r2SCAN predicts that Sr2Ir4ZnGe3 (P-4m2) has a states at the Fermi level per eV per atom of its element (Sr 4d) of 0.27, a states at the Fermi level per eV per atom of its element (Ir 5d) of 0.36, a states at the Fermi level per eV per atom of its element (Zn 3d) of 0.013, a states at the Fermi level per eV per atom of its element (Ge 4s) of 0.054 and a states at the Fermi level per eV per atom of its element (Ge 4p) of 0.26. r2SCAN predicts that Y2Ni8P (Amm2) has a states at the Fermi level per eV per atom of its element (Y 4d) of 0.32, a states at the Fermi level per eV per atom of its element (Ni 3d) of 0.70 and a states at the Fermi level per eV per atom of its element (P 3p) of 0.33. r2SCAN gives YHgTl (P-3m1) a states at the Fermi level per eV per atom of its element (Y 4d) of 0.32, a states at the Fermi level per eV per atom of its element (Hg 5d) of 0.010, a states at the Fermi level per eV per atom of its element (Tl 6s) of 0.020 and a states at the Fermi level per eV per atom of its element (Tl 6p) of 0.10. r²SCAN+rVV10 gives Tl3AsPo3 (R3m) a states at the Fermi level per eV per atom of its element (Tl 6s) of 0.003, a states at the Fermi level per eV per atom of its element (Tl 6p) of 0.018, a states at the Fermi level per eV per atom of its element (As 4s) of 0.004, a states at the Fermi level per eV per atom of its element (As 4p) of 0.012 and a states at the Fermi level per eV per atom of its element (Po 6p) of 0.063. r2SCAN predicts that NdRu4B4 (I41/acd) has a states at the Fermi level per eV per atom of its element (Nd 5d) of 0.47, a states at the Fermi level per eV per atom of its element (Ru 4d) of 1.26 and a states at the Fermi level per eV per atom of its element (B 2p) of 0.22. r²SCAN+U gives EuNpO4 (R-3m) a states at the Fermi level per eV per atom of its element (Eu 5d) of 0.005, a states at the Fermi level per eV per atom of its element (Eu 4f) of 0.89, a states at the Fermi level per eV per atom of its element (Np 6d) of 0.002, a states at the Fermi level per eV per atom of its element (Np 5f) of 0.15 and a states at the Fermi level per eV per atom of its element (O 2p) of 0.048. r2SCAN predicts that RuRh4Pt5 (P4/mmm) has a states at the Fermi level per eV per atom of its element (Ru 4d) of 1.52, a states at the Fermi level per eV per atom of its element (Rh 4d) of 1.76 and a states at the Fermi level per eV per atom of its element (Pt 5d) of 1.18. r2SCAN gives FeNi4Pt4 (I4/mmm) a states at the Fermi level per eV per atom of its element (Fe 3d) of 0.18, a states at the Fermi level per eV per atom of its element (Ni 3d) of 0.69 and a states at the Fermi level per eV per atom of its element (Pt 5d) of 0.32. r²SCAN+U gives GaCr2O6 (P42/mnm) a states at the Fermi level per eV per atom of its element (Ga 4s) of 0.009, a states at the Fermi level per eV per atom of its element (Ga 4p) of 0.026, a states at the Fermi level per eV per atom of its element (Cr 3d) of 0.53 and a states at the Fermi level per eV per atom of its element (O 2p) of 0.26. r2SCAN predicts that BaSr2Pt (Cc) has a states at the Fermi level per eV per atom of its element (Ba 5d) of 0.78, a states at the Fermi level per eV per atom of its element (Sr 4d) of 0.60 and a states at the Fermi level per eV per atom of its element (Pt 5d) of 0.057. r2SCAN predicts that Hf2ZnAl2 (C2/m) has a states at the Fermi level per eV per atom of its element (Hf 5d) of 0.97, a states at the Fermi level per eV per atom of its element (Zn 3d) of 0.023 and a states at the Fermi level per eV per atom of its element (Al 3p) of 0.19.